[r2SCAN] CaY2Au3 (P4/mmm): 450 nm reflectance = 28 %, 550 nm reflectance = 43 %, 633 nm reflectance = 62 %, 650 nm reflectance = 65 %
[r2SCAN] ordered ZnS₀.₄Se₀.₂Te₀.₄ (R3m, #160): formation energy from the elements = -0.7 eV atom⁻¹
[r2SCAN] Pd₄Zn₃Al₂ (C2/m, #12): elastic constant C46 = -11.6 GPa
[r2SCAN+rVV10] (NH₄)₂PaF₇ (ammonium heptafluoroprotactinate) (P2₁/c, #14), (101̄) facet, F-terminated, with F beneath, from the bulk band edges: valence band maximum below the vacuum level = 9.3 eV
[r2SCAN+rVV10] K₄CrNp₃S₈ (R3̄m, #166): average volume per atom = 25 A^3/atom
[r2SCAN] NaTbP2S6 (P-1): elastic constant C45 = -0.3 GPa, elastic constant C46 = 0.2 GPa, elastic constant C56 = -3.0 GPa
[TM] TlInSn2Bi2 (Pm) (remark: doubtful): density of states N(E) averaged over approximately E_F ± 0.4 eV = 0.487 states/eV per atom
[r2SCAN+rVV10] ordered InSb₀.₂₅As₀.₇₅ (P4̄3m, #215): average linear coefficient of thermal expansion (CTE) at 1000 K = 5.6 ppm/K, average linear coefficient of thermal expansion (CTE) at 1300 K = 5.6 ppm/K
[r2SCAN] UFe₂SiC (Cmcm, #63): largest local moment = 1.87 Bohr magnetons, net magnetization = 0.00 T, absolute spin polarisation at the Fermi level = 0.00 %, magnetic energy difference ΔE = E_other − E_FM (lowest-energy other order) = -32 meV per magnetic atom
[r2SCAN] VFe₅Al₄ (P4/mmm, #123): interband imaginary permittivity ε″ at 0.5 eV = 41, interband imaginary permittivity ε″ at 0.75 eV = 43, interband imaginary permittivity ε″ at 1 eV = 39, interband imaginary permittivity ε″ at 1.25 eV = 34, interband imaginary permittivity ε″ at 1.5 eV = 28, interband imaginary permittivity ε″ at 2 eV = 23
[r2SCAN+rVV10] CuHfTaTe₅ (C2/m, #12): formation energy from the elements = -0.6 eV atom⁻¹
[r2SCAN] Sr₂As₂O₇ (strontium pyroarsenate) (C2/m, #12): average Bader charge of Sr = 1.69 e, average Bader charge of As = 2.87 e, average Bader charge of O = -1.30 e
[r2SCAN+rVV10] CaRh₂Ge₂(100) surface (I4/mmm, #139), thickness t = 4.1 Å: WF = 4.3 eV
[r2SCAN+rVV10] NaCl-type thorium monoarsenide(111) surface, terminated by a half-occupied layer of As, with Th beneath: directionally averaged tensile surface stress = 1.0 N/m
[HSE06] C (Fd-3m), Ge on C's site next to a vacancy of C: binding energy of the complex ((Ge_C-V_C)[+] formed from Ge_C[0] + V_C[+], energy cost of separating the pair) = 5.51 eV, binding energy of the complex ((Ge_C-V_C)[0] formed from Ge_C[0] + V_C[0], energy cost of separating the pair) = 5.86 eV, binding energy of the complex ((Ge_C-V_C)[−] formed from Ge_C[0] + V_C[−], energy cost of separating the pair) = 6.18 eV, binding energy of the complex ((Ge_C-V_C)[2−] formed from Ge_C[0] + V_C[2−], energy cost of separating the pair) = 8.21 eV
[HSE06] Ba₂Ca₂Bi₂S (I4/mmm, #139): computed smallest direct gap = 0.99 eV, computed fundamental gap including spin–orbit effects = 0.42 eV
[r2SCAN] FeCo₇ (Cmmm, #65): average volume per atom = 11 A^3/atom
[r2SCAN] Mo3MnB4 (Pm): V_zz at the Mn nucleus = -0.87 ×10²¹ V/m², EFG asymmetry (Mn) = 0.65, magnitude of C_Q(Mn) = 6.93 MHz, highest-frequency Mn NQR line = 1.94 MHz
[r2SCAN+rVV10] NiMnSb(111) deposited on tetragonal ZrO₂(101): shortest interatomic distance across the interface = 1.90 Å, interfacial dipole energy = -0.70 eV
[r2SCAN] Mn4CrSe8 (R-3m): formation energy from the elements = -0.7 eV atom⁻¹
[r2SCAN] YTaGe (I4/mmm, #139): DOS at E_F = 0.54 per eV per atom
[r2SCAN] TiIrCu (Cmcm, #63): 450 nm reflectance = 53 %, 550 nm reflectance = 51 %, 633 nm reflectance = 54 %, 650 nm reflectance = 55 %
[HSE06] BaLaCuO₂(BO₃) (P4bm, #100), (100) facet, terminated by a half-occupied layer of O, with O beneath, from the bulk band edges: CBM depth below vacuum = 3.8 eV
[r2SCAN+rVV10] Au₂(Se₆)(AsF₆)₂ (P1̄, #2): nearest-neighbour As–F distance = 1.74 Å, d_NN(Se–Se) = 2.36 Å, nearest-neighbour Au–Se distance = 2.42 Å